DFT results

B2 ScIr, (1 1 1) facet, terminated by half a plane of Ir over Sc | r²SCAN | WF 3.79 eV
rhombohedral Mn3FeS6 in R-3, #148, (11-20) facet | r2SCAN+rVV10 | WF 5.84 eV
trigonal Zr4Sn2CN in P-3m1, #164, (11-20) facet, thickness t = 5.0 Å | GGA-PBEsol | WF 3.28 eV
cubic MgRhCoSi in F-43m, #216, (1 1 0) facet, thickness t = 8.2 Å | r²SCAN | WF 4.36 eV
ScPd in Pm-3m, (211) surface | r²SCAN | WF 3.35 eV
SrMgAl4 in P6/mmm, (10-10) surface, 16.1 Å film | HSE | WF 4.02 eV
Ta2MnB2 in P4/mbm, (301) surface | r2SCAN+rVV10 | WF 4.32 eV
Ta7Nb12N20 in P-6m2, (0001) surface | r²SCAN | WF 6.47 eV
monoclinic Co2Pt2Ni3 in C2/m, #12, (1 0 0) facet, thickness t = 8.0 Å | r²SCAN | WF 4.53 eV
WMo in Cmmm, (112) surface | r²SCAN | WF 4.35 eV
monoclinic Sc2Mn3Ru in C2/m, #12, (2 0 -1) facet, terminated by Sc over Mn | r²SCAN | WF 3.79 eV
rhombohedral TaNb2C2 in R-3m, #166, (01-18) facet | r²SCAN | WF 3.57 eV
orthorhombic triiron tetraoxide in Imma, #74, (1 0 1) facet, terminated by Fe over Fe and 4 O | r²SCAN | WF 3.57 eV [measured: Fe3O4 (magnetite): work function = 4.05 eV (single crystal, 4.2 K, photothreshold, cleaved natural crystal, below Verwey transition, photoemission threshold)]
monoclinic Ti4GeSi3 in P2_1/m, #11, (0 0 1) facet, terminated by Ti over Ge | r²SCAN | WF 3.00 eV
Cu3Au-type ScPt3, (1 1 1) facet | r2SCAN+rVV10 | WF 4.94 eV
hexagonal TiMoC2 in P6_3/mmc, #194, (10-10) facet | r²SCAN | WF 4.11 eV